Formula & Symmetry & Method & Result \\
\hline
cubic sodium sulphide & - & r2SCAN with HSE06 band edges & p-type Fermi-level pinning energy relative to the valence band maximum 0.50 eV; depth of the n-type pinning level below E$_{C}$ -0.65 eV \\
BaRh$_{2}$Si$_{2}$ & P2$_{1}$/c, No. 14 & r2SCAN & elastic modulus c$_{44}$ 48.3 GPa; elastic modulus c$_{55}$ 58.0 GPa; elastic modulus c$_{66}$ 58.0 GPa; elastic modulus c$_{15}$ 5.9 GPa; elastic modulus c$_{25}$ -6.9 GPa; elastic modulus c$_{35}$ 3.3 GPa \\